First-principles data

With r2SCAN+U, we obtain for monoclinic CrO6RbU (#14) a cell volume (36 atoms) of 587.5 Å³.